Simulation summary

PN4H8I (P4/nbm) by r²SCAN+rVV10 -> electron effective mass 0.42 m₀
AgCrZrS4 (P2) by r2SCAN -> heat of formation -1.17 eV/atom
CsBiP2S6 (P2_1) by r²SCAN shifted to the HSE06 gap with spin–orbit coupling -> refractive index n (λ → ∞) 2.49, optical permittivity ε_opt 6.19, refractive index at 589 nm 2.74, optical birefringence (λ → ∞) 0.066, optical anisotropy Δn (589 nm) 0.068, E_onset (direct absorption, α = 1/μm) 2.55 eV
Nb6CoGa2 (P-62m) by r2SCAN -> absolute value of the nuclear quadrupole coupling constant of gallium 22.6 MHz, highest Ga NQR frequency 11.3 MHz